First-principles data

Calculations on Ag3In4 [P6/mmm] with r²SCAN yield a per-atom electron population of the occupied Ag(4d) states of 9.8, a centre of gravity of the occupied Ag 4d states with respect to the Fermi energy of -5.14 eV, a per-atom electron population of the occupied In(5s) states of 1.3, a centre of gravity of the occupied In 5s states with respect to the Fermi energy of -5.12 eV, a per-atom electron population of the occupied In(5p) states of 2.0 and a centre of gravity of the occupied In 5p states with respect to the Fermi energy of -3.66 eV. With r²SCAN, we obtain for BaUO2(PO4)F [P21/c] a per-atom electron population of the occupied P(3p) states of 1.0, a VBM-referenced center of mass of the occupied P 3p partial DOS of -4.55 eV, a per-atom electron population of the occupied O(2p) states of 4.8, a VBM-referenced center of mass of the occupied O 2p partial DOS of -2.30 eV, a per-atom electron population of the occupied F(2p) states of 5.5 and a VBM-referenced center of mass of the occupied F 2p partial DOS of -3.20 eV. With r2SCAN+rVV10, we obtain for BiPS4 [Ibca] a per-atom electron population of the occupied Bi(6s) states of 2.0, a VBM-referenced center of mass of the occupied Bi 6s partial DOS of -9.84 eV, a per-atom electron population of the occupied Bi(6p) states of 2.1, a per-atom electron population of the occupied P(3p) states of 2.8, a per-atom electron population of the occupied S(3p) states of 4.5 and a VBM-referenced center of mass of the occupied S 3p partial DOS of -2.28 eV. Calculations on Rh2ScTi [P4/mmm] with r²SCAN yield a per-atom electron population of the occupied Sc(3d) states of 1.8, a centre of gravity of the occupied Sc 3d states with respect to the Fermi energy of -2.71 eV, a per-atom electron population of the occupied Ti(3d) states of 2.7, a centre of gravity of the occupied Ti 3d states with respect to the Fermi energy of -2.99 eV, a per-atom electron population of the occupied Rh(4d) states of 8.4 and a centre of gravity of the occupied Rh 4d states with respect to the Fermi energy of -3.32 eV.